DFT results

r2SCAN gives SrCo<sub>2</sub>Pb<sub>2</sub> [I4/mmm, #139] a density of 9.204 g/cm³, a mean distance to the nearest neighbour of 2.737 Å, a lattice constant a of 4.346 Å, a lattice constant c of 11.85 Å and a mean distance from the Pb site to its 4 nearest neighbours of 2.553 Å.

r2SCAN predicts that FePd<sub>9</sub>Cu<sub>2</sub> [P4/mmm, #123] has a mean Bader basin volume (Fe) of 10.5 Å³, a mean Bader basin volume (Pd) of 15.3 Å³ and a mean Bader basin volume (Cu) of 11.3 Å³.

r2SCAN+rVV10 predicts that cubic Li<sub>2</sub>Te (110) covered by rhombohedral Ba<sub>3</sub>As<sub>2</sub>O<sub>8</sub> (01-12) has a work of separation of 0.707 J/m², a shortest distance across of 1.82 Å and an interface dipole of -1.00 eV.

HSE06 + spin-orbit coupling gives electron carriers in CaSn<sub>4</sub>Se<sub>5</sub> [Immm, #71] a Seebeck coefficient at 900 K (doping 1e+18 per cm³) of 31 μV/K, a Seebeck coefficient at 900 K (doping 1e+19 per cm³) of -130 μV/K, a Seebeck coefficient at 900 K (doping 1e+20 per cm³) of -196 μV/K and a Seebeck coefficient at 900 K (doping 1e+21 per cm³) of -84 μV/K.

PBEsol+DMFT predicts that Au substituting for Ir in MnIrPtGa [I-4m2] (1 in 8) has a largest lasting moment of a d shell in the paramagnet of 3.712 μB and a largest instantaneous moment of a d shell of 3.848 μB.

MACE-MPA-0 (machine-learned potential) gives CsKPb<sub>2</sub>O<sub>3</sub> [C2, #5] a shear modulus (Hill average) of 10.14 GPa, a Young's modulus (Hill average) of 25.50 GPa, a highest zone-centre vibration of the computed cell of 555.3 cm⁻¹, an energy of mixing from K2Pb2O3 and Cs2Pb2O3 in the I213 structure of 7.623 meV/atom, a Poisson's ratio (Hill average) of 0.258 and a longitudinal speed of sound in a polycrystal of 2.326 km/s.

r2SCAN gives PrNb3O9 [P21/c] (remark: 4f levels left out) an energy above hull of 0.0 meV/atom and a density of 5.53 g/cm³.

r2SCAN+U predicts that CoTi(SO<sub>4</sub>)<sub>3</sub> [Cc, #9] has an elastic constant (C44) of 58.1 GPa, an elastic constant (C55) of 58.9 GPa, an elastic constant (C66) of 31.5 GPa, an elastic constant (C15) of 13.2 GPa, an elastic constant (C25) of -11.7 GPa and an elastic constant (C35) of -4.8 GPa.

r2SCAN predicts that TiTaNbPd [F-43m, #216] has an interband ε2 (0.5 eV) of 91, an interband ε2 (0.75 eV) of 91, an interband ε2 (1 eV) of 81, an interband ε2 (1.25 eV) of 59, an interband ε2 (1.5 eV) of 47 and an interband ε2 (2 eV) of 40.

WC predicts that CoCuPt<sub>8</sub> [Cmmm, #65] has a density of states within about 0.4 eV of the Fermi level of 1.432 states/eV per atom, a spin polarisation near the Fermi level of -16.32 % and a largest spin moment on one atom of 1.948 μB.

HSE06 predicts that MnH2Se2O8 [P21/c] has a sizes of the largest moments within atomic spheres (Mn) of 4.26 μB.

r2SCAN gives non-crystalline Ni<sub>54</sub>Si<sub>34</sub>B<sub>12</sub> (remark: a learned potential made the glass) a harmonic heat capacity (500 K) of 0.551 J/(g K) and a harmonic heat capacity (600 K) of 0.561 J/(g K).

HSE06 gives Si<sub>Al</sub> in monoclinic aluminum orthoniobate (remark: further charges may be stable) a transition level above valence band (+1/0) of 4.06 eV and a transition level below conduction band (+1/0) of 0.61 eV.

r2SCAN gives Ca<sub>2</sub>LaAg<sub>3</sub> [P4/mmm, #123] an interband ε2 (3 eV) of 5.4 and an interband ε2 (5 eV) of 4.1.

r2SCAN's bands fitted to HSE06's (with spin-orbit coupling) gives NbRe<sub>5</sub>Te<sub>8</sub> [P1, #1] (temperature: 600, bands: hse06, carriers: holes, doping: 19) a band gap of the bands used, in HSE06 with spin-orbit coupling of 0.71 eV.

r2SCAN gives NiPd<sub>3</sub>Al<sub>4</sub> [P4/mmm, #123] a colour CIELAB (L*) of 67, a colour CIELAB (a*) of 23, a colour CIELAB (b*) of 5 and a colour CIELAB (C*) of 23.

r2SCAN predicts that Li4HfPtO6 [C2] has a mean electron mass of 2.19 electron masses.

r2SCAN gives LaMgAg<sub>2</sub>Al [I-4m2, #119] a unscreened plasma energy of free electrons of 4.94 eV, a least unscreened plasma energy over polarisations of 4.03 eV, a lowest plasmon of 10.99 eV, a plasmonic quality −ε1/ε2 at 633 nm of 0.69, a sunlight absorbed by an opaque piece of 33 % and a daylight through a 10 nm film of 37 %.

r2SCAN+rVV10 predicts that AgMo<sub>6</sub>Te<sub>6</sub> [C2/m, #12] has an elastic constant (C11) of 45.6 GPa, an elastic constant (C12) of 12.8 GPa, an elastic constant (C13) of 14.9 GPa, an elastic constant (C22) of 211 GPa, an elastic constant (C23) of 19.6 GPa and an elastic constant (C33) of 63.7 GPa.

r2SCAN gives Mn3Al9Ge [P63/mmc] a field gradient Vzz (Mn) of 1.85 ×10²¹ V/m², a field gradient's asymmetry (Mn) of 0.83, a quadrupole coupling size (Mn) of 14.7 MHz, a highest NQR line (Mn) of 4.00 MHz, a field gradient Vzz (Ge) of -13.4 ×10²¹ V/m² and a field gradient's asymmetry (Ge) of 0.00.

r2SCAN predicts that Fe<sub>3</sub>Ge [Pm-3n, #223] has an interband ε2 (3 eV) of 12 and an interband ε2 (5 eV) of 6.5.

HSE06 predicts that NiTiTaO<sub>6</sub> [P4<sub>2</sub>nm, #102] has an electronic permittivity of 6.16, a refractive index of 2.48, a birefringence of 0.373, a reflectance below the gap of 0.181 and an electronic polarisability of 14.4 Å³ per formula unit.

HSE06 gives the (Mg<sub>Ti</sub>–v<sub>O</sub>) defect complex in anatase titanium(IV) oxide (remark: Mg_Ti–v_O(+2) is lower with its parts further apart; the host may rearrange around Mg_Ti–v_O(+2); shallow levels aren't counted) a highest stable charge of 2 e.

dielectric-dependent PBE0 predicts that Al<sub>0.6</sub>Hf<sub>0.4</sub>O<sub>1.7</sub> in contact with SiGe (remark: a learned potential made the glass; this method failed its lab check) has a computed insulator gap of 6.812 eV.